Calculated properties

At the BSE on r²SCAN level, orthorhombic InS in Pnnm shows a linear dichroism in S K-edge XAS of 0.16 Mb and a BSE core-exciton binding energy of the first S K-edge peak of -0.5 eV.

According to BSE on r²SCAN, SiSF₈ in #160 has a linear dichroism in S K-edge XAS of 2.10 Mb and a BSE core-exciton binding energy of the first S K-edge peak of 7.9 eV.